First-principles data

According to r²SCAN+rVV10, monoclinic GeNa2NpTe4 (P2/m, No. 10) has a main component Vzz of the EFG tensor at Ge of 2.35 ×10²¹ V/m², a η of the EFG at Ge of 0.31, a magnitude of CQ(Ge) of 11.1 MHz and a max. NQR freq. (Ge) of 1.84 MHz.
According to r²SCAN, tetragonal intermetallic NbV2W (P4/mmm, No. 123) has a main component Vzz of the EFG tensor at Nb of -3.37 ×10²¹ V/m², a η of the EFG at Nb of 0.00, a magnitude of CQ(Nb) of 26.1 MHz, a max. NQR freq. (Nb) of 4.35 MHz, a main component Vzz of the EFG tensor at V of 0.58 ×10²¹ V/m² and a η of the EFG at V of 0.00.
At the r²SCAN level, Zr2NbIn (P4/mmm) shows a main component Vzz of the EFG tensor at Zr of 3.17 ×10²¹ V/m², a η of the EFG at Zr of 0.99, a magnitude of CQ(Zr) of 13.5 MHz, a max. NQR freq. (Zr) of 3.57 MHz, a main component Vzz of the EFG tensor at Nb of -2.96 ×10²¹ V/m² and a η of the EFG at Nb of 0.14.
At the r²SCAN+rVV10 level, rhombohedral ordered Cd0.8Zn0.2Se (R3m, No. 160) shows a main component Vzz of the EFG tensor at Zn of -1.04 ×10²¹ V/m², a η of the EFG at Zn of 0.00, a magnitude of CQ(Zn) of 3.07 MHz and a max. NQR freq. (Zn) of 0.921 MHz.